{"compound": "PdSiSe₃", "space_group": "Cmmm, No. 65", "method": "r2SCAN+rVV10", "cell volume [Å³]": 469.4, "number of atoms in the cell": 20}
{"compound": "SrIn₅", "space_group": "P6/mmm, No. 191", "method": "PET-MAD-S 1.6 (machine-learned potential)", "cell volume (6 atoms) [Å³]": 164.1, "volume per atom [Å³]": 27.34}
{"compound": "VO2(B)", "space_group": "C2/m", "method": "DFT-PBE", "cell volume [Å³]": 274.2, "number of atoms in the cell": 24}
{"compound": "GeSi₃C₃Sn", "space_group": "P3m1, No. 156", "method": "PET-OMAD-S (machine-learned potential)", "cell volume (8 atoms) [Å³]": 111.2}
{"compound": "Tl₂ZrCl₄IBr", "space_group": "Cm, No. 8", "method": "DFT-PBEsol", "cell volume [Å³]": 550.5, "number of formula units Z": 2}
{"compound": "Ca2Ni3Si6", "space_group": "Cmmm", "method": "DFT-r2SCAN", "cell volume (22 atoms) [Å³]": 341.9}
{"compound": "MgCd₅P₂Cl₆", "space_group": "P3̄m1, No. 164", "method": "r2SCAN+rVV10", "cell volume [Å³]": 348.3, "number of formula units Z": 1, "volume per atom [Å³]": 24.88}
{"compound": "MoNiAl4", "space_group": "I4/mmm", "method": "SevenNet-l3i5 (machine-learned potential)", "cell volume [Å³]": 206.3, "number of formula units Z": 2, "volume per atom [Å³]": 17.20}
{"compound": "Nb₅C₂", "space_group": "C2/c, No. 15", "method": "DFT-r2SCAN", "cell volume (28 atoms) [Å³]": 414.4}
{"compound": "Li₂CdSnSe₄", "space_group": "I4̄2m, No. 121", "method": "HISS", "cell volume [Å³]": 412.9, "number of atoms in the cell": 16}
{"compound": "Ag₄Cu", "space_group": "P4/mmm, No. 123", "method": "r2SCAN+rVV10", "cell volume (Z = 2) [Å³]": 158.1}
{"compound": "HfZr₂TiO₈", "space_group": "C2/m, No. 12", "method": "LAK", "cell volume [Å³]": 297.1, "number of formula units Z": 2, "volume per atom [Å³]": 12.38}
{"compound": "Sn₄S₅Se₃", "space_group": "Cm, No. 8", "method": "DFT-PBEsol", "cell volume [Å³]": 584.7, "number of formula units Z": 2}
{"compound": "CaF2-type CoSi₂", "method": "DFT-PBE", "cell volume (12 atoms) [Å³]": 155.0, "volume per atom [Å³]": 12.92}
{"compound": "K₃Ta₂S₁₁", "space_group": "C2/c, No. 15", "method": "r2SCAN+rVV10", "cell volume [Å³]": 3305, "number of atoms in the cell": 128, "volume per atom [Å³]": 25.82}
{"compound": "Hf5NbN6", "space_group": "P-3m1", "method": "DFT-PBE", "cell volume [Å³]": 138.2, "number of formula units Z": 1, "volume per atom [Å³]": 11.52}
{"compound": "KNaBi₂Hf₄O₁₂", "space_group": "Pmm2, No. 25", "method": "SevenNet-l3i5 (machine-learned potential)", "cell volume [Å³]": 286.4, "number of formula units Z": 1}
{"compound": "zinc blende CdS", "space_group": "F4̄3m, No. 216", "method": "rev-vdW-DF2", "cell volume [Å³]": 204.6, "number of formula units Z": 4, "volume per atom [Å³]": 25.57}
{"compound": "Ca2MgAu3Zn4", "space_group": "P-4m2", "method": "DFT-r2SCAN", "cell volume (Z = 1) [Å³]": 199.7, "volume per atom [Å³]": 19.97}
{"compound": "CuAgSiSSe2", "space_group": "P21", "method": "DFT-HSE06", "cell volume [Å³]": 259.8, "number of formula units Z": 2}
{"compound": "Sr₆Ru₂ZnO₁₂", "space_group": "C2/m, No. 12", "method": "PET-OMat-S+D3(BJ) (machine-learned potential)", "cell volume (42 atoms) [Å³]": 586.9}
{"compound": "BaMgSiS₄", "space_group": "I222, No. 23", "method": "DFT-r2SCAN", "cell volume [Å³]": 365.3, "number of atoms in the cell": 14}
{"compound": "fluorite-type PtAl₂", "space_group": "Fm3̄m, No. 225", "method": "rSCAN", "cell volume [Å³]": 206.4, "number of formula units Z": 4, "volume per atom [Å³]": 17.20}
{"compound": "La₈CuSn₂", "space_group": "P1̄, No. 2", "method": "DFT-PBEsol", "cell volume [Å³]": 330.3, "number of formula units Z": 1, "volume per atom [Å³]": 30.03}